Simulation summary

r2SCAN run on monoclinic ordered InP0.6As0.2Sb0.2 (space group Cm), biaxial ε_∥ = +2.25%, (001) plane finished: strain-induced change in total energy = 8.462 meV per atom, average in-plane normal stress (+ tensile, − compressive) = 2.111 GPa
r²SCAN+rVV10 run on orthorhombic Y7C3OI6 (space group Pmma) finished: I 5p PDOS per atom integrated over occupied states = 5.3, occupied I 5p band center relative to the Fermi level = -4.15 eV
r²SCAN+rVV10 with HSE06 band edges run on cubic ZnTe(110) covered by cubic PbSe(110) finished: conduction band discontinuity ΔE_c (positive if higher in the film) = -1.64 eV
HSE06 run on Ti2TaNbC4 (space group Pmmm), neutral Nb vacancy, 32-atom cell finished: DOS within ~0.4 eV of E_F = 0.194 states/eV per atom
HSE06 run on monoclinic TlUGeO5 (space group C2/c) finished: magnitude of the largest U magnetic moment within atomic spheres = 0.88 μ_B
HSE06 run on triclinic ordered Li2BiAlSe1.5S2.5 (space group P1) finished: theoretical E_g = 1.9 eV
r²SCAN+U and HSE06 run on rhombohedral Mn2FeTaO6 (space group R3) finished: C15 = 0.2 GPa
r²SCAN+rVV10 run on trigonal SrLaTe2 (space group P-3m1) finished: total DOS at the Fermi energy calculated with SOC = 0.39 per eV per atom
r²SCAN + SOC run on CaSnO3 (space group Imma), electrons finished: maximum power factor per unit relaxation time (PF/τ) at 300 K = 2.6 ×10¹⁰ W/(m K² s), maximum power factor per unit relaxation time (PF/τ) at 600 K = 7.2 ×10¹⁰ W/(m K² s), maximum power factor per unit relaxation time (PF/τ) at 900 K = 13 ×10¹⁰ W/(m K² s)
r2SCAN run on TiPt3Ga (space group C2/c) finished: mean interband ε″ (800–2500 nm) = 34
r2SCAN run on tetragonal LaMg2PtSn (space group I4mm) finished: ε_2^inter(0.5 eV) = 30, ε_2^inter(0.75 eV) = 20, ε_2^inter(1 eV) = 25, ε_2^inter(1.25 eV) = 24, ε_2^inter(1.5 eV) = 33, ε_2^inter(2 eV) = 16
HSE06 run on orthorhombic Si4CSn3 (space group Pmm2) finished: DOS within ~0.2 eV of E_F = 0.049 states/eV per atom
r²SCAN + SOC run on orthorhombic SrBi2Se4 (space group Cmcm) finished: spin-splitting energy ΔE (VB) = 0.00 meV, linear spin-splitting coefficient for holes = 0.00 eV Å, conduction-band spin splitting = 0.00 meV, SOC-induced spin-splitting parameter α (conduction band) = 0.00 eV Å
PET-MAD-S 1.6 (machine-learned potential) run on In4HgSeTe2 (space group P2/m) finished: volume per atom = 28 A^3/atom
r²SCAN+U shifted to the HSE06 gap run on tetragonal Ba2CeUO6 (space group I4/m) finished: n(E ⊥ c) at 589 nm = 1.99, refractive index n_c at 589 nm = 2.02
r2SCAN run on tetragonal Pd7SnGe2 (space group I4/mmm) finished: resistivity × MFP, worst axis = 15.5 ×10⁻¹⁶ Ω m²